According to DFT-r2SCAN, Al2CuAsSe2 in I-4m2 has a formation energy of -0.70 eV atom⁻¹.

At the DFT-r2SCAN level, NdGeTaO6 in P312 shows a formation energy of -2.88 eV atom⁻¹.

According to r2SCAN+rVV10, IrSnSSe3 in Pm has a formation energy of -0.43 eV atom⁻¹.

At the r2SCAN+rVV10 level, C7H4Cu2N6 in P212121 shows a formation energy of 0.15 eV atom⁻¹.

According to DFT-r2SCAN, rubidium cerium copper fluoride (Rb2CeCu3F12) in Cm has a formation energy of -2.70 eV atom⁻¹.

At the r2SCAN+U level, LaNiF5 in C2/c shows a formation energy of -3.47 eV atom⁻¹.

At the DFT-r2SCAN level, strontium calcium sulfide (Sr3CaS4) in P4/mmm shows a formation energy of -2.45 eV atom⁻¹.

According to PET-MAD-S 1.6 (machine-learned potential), AuCuSb in P213 has a formation energy of 0.02 eV atom⁻¹.

According to PET-OMAD-S (machine-learned potential), silver bismuth telluride (Ag3BiTe4) in C2/m has a formation energy of -0.05 eV atom⁻¹.

According to RPA@r2SCAN, InTlLaSbSe4 in P2/m has a formation energy of -0.90 eV atom⁻¹.

At the r2SCAN+rVV10 level, lead oxide (PbO) in Imm2 shows a formation energy of -1.16 eV atom⁻¹. In experiments on PbO (phase not stated), the formation enthalpy is -52.46 kcal/mol, or -1.137 eV/atom (291 K).

At the DFT-r2SCAN level, strontium scandium osmium oxide (SrScOsO6) in P312 shows a formation energy of -2.33 eV atom⁻¹.